Simulation summary

Crystal, Space group, Theory, Cell volume (Z = 1) [Å³]
tetragonal Pd5CdS, "P4/mmm, No. 123", r2SCAN, 109.6